## CsAgNpS3 in Cmcm
r2SCAN+rVV10 results
r2SCAN BTE mean free path Λ<sub>50</sub> at 50% thermal conductivity accumulation at 300 K: 20.8 nm
r2SCAN BTE 4ph share of heat-carrying phonon scattering at T = 300 K: 13.0 %